Calculated properties

SrCuNiAs$_2$ (I$\bar{4}$m2) | PBEsol | unit-cell volume 176.4 Å³ | number of atoms in the cell 10 | volume per atom 17.64 Å³
NaCuS (P6$_3$/mmc) | PBEsol | cell volume V 105.3 Å³ | number of atoms in the cell 6 | volume per atom 17.56 Å³
Ga$_{16}$Al$_{16}$As$_{31}$P (Fmm2) | r2SCANh | unit-cell volume 5791 Å³ | number of formula units Z 4 | volume per atom 22.62 Å³
BaAlSiH (P3m1) | PBE | unit-cell volume 85.23 Å³ | number of formula units Z 1
Hf$_2$TiN$_2$O$_3$ (Amm2) | r²SCAN | volume of the conventional unit cell 418.1 Å³ | number of formula units Z 4 | volume per atom 13.06 Å³
BF$_2$ (P4$_2$/mnm) | r2SCAN+rVV10 (remark: doubtful: two programs disagree under rev-vdW-DF2) | volume of the conventional unit cell (Z = 2) 66.44 Å³
In3CuS3Te2 (P-62m) | PET-OMAD-S (machine-learned potential) | unit cell volume (Z = 1) 295.9 Å³
MgScNi (I4mm) | PET-OMat-S (machine-learned potential) | cell volume (Z = 2) 107.6 Å³
TaTi$_3$CN$_3$ (P4mm) | r²SCAN | volume of the unit cell (8 atoms) 79.69 Å³
SrCaN (R3m) | optB86b-vdW | conventional cell volume (hexagonal axes) 232.7 Å³ | number of atoms in the cell 9 | volume per atom 25.85 Å³
Cd$_2$Au$_2$InSn (P$\bar{4}$m2) | PBEsol | volume of the unit cell (6 atoms) 136.8 Å³
Co$_2$MnAl (P4/mmm) | optB88-vdW | volume of the unit cell (4 atoms) 45.83 Å³
Ca$_2$U$_2$N$_5$ (Cmcm) | r²SCAN | unit-cell volume (36 atoms) 568.4 Å³ | volume per atom 15.79 Å³
ZnSc2TiO6 (R3) | MACE-MPA-0 (machine-learned potential) | unit cell volume (hexagonal axes, Z = 3) 342.9 Å³
Al$_2$Te$_3$ (aluminum telluride) (R3) | PBEsol | unit-cell volume (hexagonal axes) 928.7 Å³ | number of atoms in the cell 30
SnCdSe$_2$ (P4/mmm) | PBEsol | conventional cell volume (Z = 1) 96.82 Å³
Ca$_2$Mn$_2$ScO$_7$ (P1) | r2SCAN+U | cell volume V 131.2 Å³ | number of formula units Z 1
RhZnSn (F-43m) | r²SCAN | volume of the unit cell 224.4 Å³ | number of atoms in the cell 12 | volume per atom 18.70 Å³
Ta$_5$Co (Cmmm) | r²SCAN | unit cell volume 200.1 Å³ | number of atoms in the cell 12
SbVSe4 (P3m1) | PBE+D3(BJ) | volume of the unit cell 136.4 Å³ | number of atoms in the cell 6
RbCrV$_2$O$_7$ (P2/c) | r2SCAN+rVV10 | volume of the conventional unit cell 269.1 Å³ | number of formula units Z 2
ScPt$_5$Ge (P4/mmm) | r2SCAN+rVV10 | cell volume V 111.5 Å³ | number of formula units Z 1
CuAl$_2$AsSe$_2$ (I$\bar{4}$m2) | HSE06+D3 | volume of the conventional unit cell 256.4 Å³ | number of atoms in the cell 12
NbReS$_4$ (P$\bar{1}$) | rVV10 | volume of the unit cell 235.4 Å³ | number of formula units Z 2
SnGe$_3$O$_6$ (R3) | LDA | unit cell volume (hexagonal axes) 411.5 Å³ | number of atoms in the cell 30
Lu$_2$Se$_2$S (Immm) | r2SCAN+rVV10 | cell volume V 254.3 Å³ | number of atoms in the cell 10
YMnAs$_2$ (P4/nmm) | SevenNet-0 (machine-learned potential) | conventional cell volume 152.1 Å³ | number of atoms in the cell 8 | volume per atom 19.02 Å³
CsCdI$_3$ (cesium cadmium triiodide) (Pm$\bar{3}$m) | r²SCAN | unit-cell volume 214.1 Å³ | number of formula units Z 1
MgCu4Sn-type MgYNi$_4$ | PET-OMat-S (machine-learned potential) | unit cell volume (24 atoms) 340.6 Å³
ScNi$_2$Sn (P6$_3$/mmc) | r²SCAN | unit cell volume 126.2 Å³ | number of formula units Z 2 | volume per atom 15.78 Å³
CuAuGa$_2$S$_4$ (I$\bar{4}$) | r²SCAN | unit-cell volume (16 atoms) 317.3 Å³
LaSc$_2$In$_2$N$_5$ (C2/m) | PET-OMAD-S (machine-learned potential) | volume of the unit cell (Z = 2) 260.4 Å³ | volume per atom 13.02 Å³